Computed values

[r2SCAN+rVV10] LaMg(100) [Pm3̄m] on an As₂Te₃(100) [C2/m] substrate: shortest nearest-neighbor distance across the interface = 2.65 angstrom, potential step due to the interface dipole = -1.86 eV